formula, symmetry, case, method, result
CaCu2Ga, P63/mmc, -, DFT-r2SCAN, formation energy -0.30 eV/atom
pyrochlore Pt₂Tl₂O₇, -, -, HSE06+SOC, undoped Seebeck coefficient with scattering by density of states (900 K) -916 μV/K
InTiF6, P-1, -, r2SCAN+U, highest phonon frequency 659 cm-1; highest longitudinal phonon frequency at gamma 659 cm-1; mean phonon frequency 273 cm-1; Debye temperature of the mean phonon frequency 523 K; widest phonon gap 30 cm-1; zero point energy 50.7 meV/atom
Al₄InPSb₄, "I4̄, tetragonal", at 1 GPa, GW (G₀W₀@HSE06), computed band gap 1.83 eV